Simulation summary

orthorhombic Sc$_{4}$CSeS$_{2}$ (space group F222) / hybrid DFT (HSE06) (remark: doubtful: it includes the strain energy of another functional's geometry) / energy relative to the I4/mmm order: 17.78 meV/atom